DFT results

Ni<sub>5</sub>(PO<sub>4</sub>)<sub>4</sub> (P-1, triclinic) was studied in r2SCAN+U shifted to the HSE06 gap, where its computed absorption onset relative to the band gap equals 0.01 eV, its E<sub>onset</sub> (direct absorption, α = 10/μm) equals 1.34 eV, its 589 nm absorption coefficient due to k-conserving transitions equals 13 per μm and its ideal PCE at 0.5 μm absorber thickness (direct transitions only) equals 32.7 %.
LaAsOSe2 (P4/nmm) was studied in r2SCAN+rVV10, where its slope of E<sub>g</sub> versus pressure equals -18.9 meV/GPa, its computed volumetric deformation potential of the energy gap equals 1.09 eV, its computed hydrostatic deformation potential of the lowest direct gap (dE/d ln V) equals 0.90 eV and its K equals 57.9 GPa.
Within r2SCAN, Ca<sub>2</sub>YW<sub>2</sub>O<sub>8</sub>(AsO<sub>4</sub>) (I4<sub>1</sub>/a, tetragonal) (600 K) is found to have a median phonon MFP for thermal transport of 4.5 nm, a median v<sub>g</sub> of heat-carrying phonons of 2.3 km s⁻¹ and a τ<sub>median</sub> of heat-conducting phonons of 1.8 ps.
Within HSEsol, the (001) facet of NiWO<sub>4</sub> (nickel tungsten oxide) (P2<sub>1</sub>/c, monoclinic) (7.5 Å thick film) is found to have a total magnetic moment per atom of 0.33 μ_B/atom.
Within PBEsol, AgLiSn<sub>2</sub>Br<sub>6</sub> (R3, rhombohedral) is found to have a static ε<sub>r</sub> of 22.7.
β-LiSn was studied in PBEsol+SOC, where its electron-phonon resistivity at 300 K equals 23.0 μΩ-cm. Experiment gives LiSn (P2/m) a resistivity of 30.1 μΩ cm (323 K, electrical conductivity).
ordered Sn<sub>2.5</sub>Si<sub>0.5</sub>N<sub>4</sub> (Pm, monoclinic) was studied in LDA (remark: doubtful: it includes the strain energy of another functional's geometry), where its formation energy referenced to the P63/m phases of Si<sub>3</sub>N<sub>4</sub> and Sn<sub>3</sub>N<sub>4</sub> equals 68.68 meV/atom.
Within r2SCAN, Cu<sub>4</sub>Si<sub>3</sub> (R-3m, rhombohedral) is found to have a volume of 14.2 Å3/atom.
A neutral Si vacancy in Ca3In2Si3O12 (Ia-3d) (Si-rich) was studied in r2SCAN, where its formation energy equals 13.94 eV.
Within r2SCAN, La4Ir (I41/amd) is found to have a width of the photon-energy interval showing hyperbolic behaviour of 0.00 eV, a chroma of 19, a L* value of 85, an a* of -6, a CIE b* of 18 and a minimum ħω_p over polarizations of 2.62 eV.
a ZrNi<sub>2</sub>Si<sub>2</sub>(112) slab (I4/mmm, tetragonal) (nonmagnetic calculation) was studied in r2SCAN, where its specific surface energy equals 2.11 J/m^2.
Within r2SCAN, CoIn (P6/mmm, hexagonal) is found to have a computed E<sub>g</sub> of 0.00 eV.
Within r2SCAN+rVV10, MgV<sub>2</sub>Se<sub>3</sub> (P6<sub>3</sub>/mcm, hexagonal) is found to have a maximum local magnetic moment of 2.42 Bohr magnetons, a net magnetization of 0.00 T and an energy gain of the FM state over the most stable alternative spin configuration of -196 meV per magnetic atom.
Within r2SCAN+rVV10, CaSnS<sub>2</sub>F (P4/nmm, tetragonal) is found to have a CIE 1976 lightness of 45, a CIE a* of 1, a CIELAB yellow-blue coordinate b* of -1 and a CIELAB chroma of 1.
Within r2SCAN, Rb2Pb2Ti2O7 (P-3m1) is found to have an E above hull of 0.0 meV/atom, an E<sub>coh</sub> of 5.21 eV per atom, a density ρ of 5.11 g cm⁻³ and a formation energy with SOC of -2.372 eV per atom.
La<sub>2</sub>AlSn<sub>2</sub> (Immm, orthorhombic) was studied in r2SCAN, where its plasma frequency ω<sub>p</sub> equals 3.24 eV, its root mean square (RMS) electron velocity on the Fermi surface equals 5.62 ×10⁵ m/s, its interconnect figure of merit ρλ equals 28.4 ×10⁻¹⁶ Ω m², its minimum plasma energy ħω_p equals 2.26 eV, its largest principal plasma frequency equals 4.39 eV and its product of bulk resistivity and mean free path (ρ<sub>0λ</sub>) along the optimal axis equals 17.4 ×10⁻¹⁶ Ω m².
Within r2SCAN, C36 NbZn<sub>2</sub> (P6<sub>3</sub>/mmc, hexagonal) is found to have a formation energy per atom of -0.23 eV per atom.
inverse trirutile Cr<sub>2</sub>TeO<sub>6</sub> was studied in r2SCAN+U, where its total magnetic moment per atom equals 0.00 μ_B/atom.
Within r2SCAN+rVV10, Tl2OsCl6 (I4/mmm) is found to have a centre of gravity of the occupied Cl 3p states with respect to the top of the valence band of -3.52 eV.
Within r2SCAN, Ca<sub>3</sub>PtGa<sub>3</sub>Si<sub>2</sub> (P-62m, hexagonal) is found to have a minimum gallium–silicon bond distance d<sub>min</sub> of 2.68 Å, a minimum platinum–gallium bond distance d<sub>min</sub> of 2.72 Å and a minimum calcium–platinum bond distance d<sub>min</sub> of 2.91 Å.
Ti<sub>As</sub> in MgAs<sub>2</sub> (I4<sub>1</sub>22, tetragonal) was studied in r2SCAN, against HSE06's band edges, where its donor depth below E<sub>c</sub> equals 0.76 eV, its acceptor charge transition level referenced to the VBM equals 1.45 eV and its deepest defect level measured from the nearest band edge equals 0.73 eV.
Within PBEsol, In<sub>5</sub>Ga<sub>2</sub>SbN<sub>8</sub> (P3m1, trigonal) (cell parameters taken from In<sub>5</sub>Ga<sub>2</sub>AlN<sub>8</sub>) is found to have a density of states within about 0.4 eV of the Fermi energy of 0.132 states/eV per atom.
Within WC, Li2MoF6 (P312) is found to have a density of states within about 0.2 eV of the Fermi energy of 0.858 states/eV per atom, a spin polarization near the Fermi level of 100 % and a largest on-site spin moment of 1.558 Bohr magnetons.
SrSi<sub>7</sub>P<sub>10</sub> (P1, triclinic) was studied in r2SCAN (remark: signs depend on the cell's orientation), where its e<sub>11</sub> equals 0.16 C m⁻², its e<sub>12</sub> equals 0.30 C m⁻², its e<sub>13</sub> equals -0.18 C m⁻², its e<sub>14</sub> equals -0.05 C m⁻², its e<sub>15</sub> equals 0.28 C m⁻² and its e<sub>16</sub> equals -0.02 C m⁻².
C<sub>12</sub>H<sub>8</sub>N<sub>2</sub>O<sub>6</sub>S (Pmn2<sub>1</sub>, orthorhombic) was studied in r2SCAN+rVV10, where its energy spacing of the two uppermost valence bands equals 0.00 eV.
Within r2SCAN, V5CAs3 (P63/mcm) is found to have a normalized volume derivative of the magnetic moment, (V/M)(dM/dV) of 10.1 and a K of 151 GPa.
Within r2SCAN, TlSr2ScV2O10 (P-1) is found to have a computed E<sub>g</sub> of 3.34 eV.
VNi<sub>14</sub>Zn (P4/mmm, tetragonal) was studied in r2SCAN, where its average Bader volume of V equals 9.1 Å^3, its average Bader volume of Ni equals 10.9 Å^3 and its average Bader volume of Zn equals 10.2 Å^3.
Li<sub>5</sub>AlS<sub>4</sub> (P2<sub>1</sub>/m, monoclinic) was studied in r2SCAN, where its average Bader volume of Li equals 3.7 Å^3, its average Bader volume of Al equals 5.0 Å^3 and its average Bader volume of S equals 35.8 Å^3.
Within HSE06, Ag<sub>2</sub>ZnSiS<sub>4</sub> (Pc, monoclinic) ([001] axis strained by -3%, remaining dimensions unchanged) is found to have a wavenumber of the lowest-lying optical phonon at the Brillouin zone centre (negative if imaginary) of 36.13 cm-1.
Within r2SCAN+rVV10, RbSmGeSe<sub>4</sub> (P2<sub>1</sub>2<sub>1</sub>2<sub>1</sub>, orthorhombic) (remark: 4f levels left out) is found to have an E above hull of 0.0 meV/atom and a density ρ of 4.98 g cm⁻³. As measured, it has a density of 4.95 g/cm³ (orthorhombic, calculated from X-ray cell).
W<sub>i</sub> in germanium-I was studied in r2SCAN with HSE06 band edges, where its unpaired electron number in the q = +1 state equals 1 and its unpaired electron number in the q = 0 state equals 0.00.